| crystal | symmetry | functional | states at the Fermi level [per eV per atom] |
|---|---|---|---|
| PdPt2AuO6 | Cmmm | DFT-r2SCAN | 0.13 |